First-principles data

formula  space group  theory  result
AgNbSiS₄  Amm2  r2SCAN+rVV10  unit cell volume 2864 Å³; number of atoms in the cell 140
Sn₃Pb₃S₂Se₄  C2  PBEsol  unit cell volume 633.0 Å³; number of formula units Z 2
LaLuAl₂O₆  I4̄2m  PBE  unit cell volume 213.3 Å³; number of atoms in the cell 20
AgAuAl2  P4mm  HSE06  unit cell volume (4 atoms) 66.76 Å³
Ti2Sn2WMoO14  P-1  r2SCAN+rVV10  unit cell volume (40 atoms) 456.8 Å³; volume per atom 11.42 Å³
K₃LiV₂F₉  C2/m  r2SCAN+U  unit cell volume (30 atoms) 394.2 Å³
Nb₂Si  P6₂22  PBEsol  unit cell volume (18 atoms) 287.8 Å³
Ag2InGaS4  I-42m  PET-OMat-S (machine-learned potential)  unit cell volume 377.2 Å³; number of formula units Z 2
Pt₂LiAg₃H₄  C2  PBE  unit cell volume (Z = 2) 236.1 Å³; volume per atom 11.80 Å³
Zr₂PS₂  R3̄m  r2SCAN+D3(BJ)  unit cell volume (hexagonal axes) 312.4 Å³; number of formula units Z 3
CdGaSbS  R3m  PBEsol  unit cell volume (hexagonal axes, Z = 3) 319.5 Å³
Sc3CoAg2  Cmmm  r2SCAN  unit cell volume 445.2 Å³; number of atoms in the cell 24
LuFeGaO₄  Cm  MACE-MPA-0 (machine-learned potential)  unit cell volume (14 atoms) 178.0 Å³; volume per atom 12.72 Å³
NaTlZnS₂  C2/m  r2SCAN+SOC  unit cell volume (Z = 4) 490.0 Å³
ScIrSb  F-43m  r2SCAN  unit cell volume 251.2 Å³; number of formula units Z 4
SrCaSe₄  C2  r2SCAN  unit cell volume 331.8 Å³; number of formula units Z 2